| formula | symmetry | functional | remark | result |
|---|---|---|---|---|
| 4H diamond (C) | P63/mmc | vdW-DF-C09 | - | unit cell volume (8 atoms) 46.09 Å³; volume per atom 5.762 Å³ |
| RuNbO₄ | Cmmm, #65 | PET-OMat-S (machine-learned potential) | - | volume of the unit cell (12 atoms) 138.6 Å³; volume per atom 11.55 Å³ |
| MnRhAl₂ | P4/mmm, #123 | r2SCAN | - | cell volume 53.64 Å³; number of atoms in the cell 4 |
| Ag₇Pt | Fm3̄m, #225 | BEEF-vdW | - | unit-cell volume (32 atoms) 577.9 Å³ |
| MnFe7(PO4)8 | Pm | r2SCAN+U | - | conventional cell volume (Z = 1) 550.1 Å³; volume per atom 11.46 Å³ |
| NiThF₆ | R3̄, #148 | r2SCAN+U | - | unit-cell volume (hexagonal axes, 24 atoms) 264.7 Å³ |
| SnGeO4 | Cmmm | HSE06 | - | unit-cell volume 127.3 Å³; number of formula units Z 2 |
| Zr₂ZnC | Cmcm, #63 | r2SCAN | - | unit cell volume (Z = 4) 261.8 Å³ |
| ZrPd8 | I4/mmm | r2SCAN | - | unit cell volume (18 atoms) 277.5 Å³ |
| BaCr₃O₄ | Cmmm, #65 | PBEsol | not the ground state | cell volume (Z = 2) 244.0 Å³; volume per atom 15.25 Å³ |
| Mg₂CdZnTe₂O₂ | Pm, #6 | SevenNet-0 (machine-learned potential) | doubtful: it relaxed to a cell whose proportions differ from the given one's by over 8% | volume of the unit cell (8 atoms) 174.0 Å³; volume per atom 21.75 Å³ |
| ScMoNi₆ | Pmm2, #25 | r2SCAN | - | cell volume V 95.68 Å³; number of atoms in the cell 8; volume per atom 11.96 Å³ |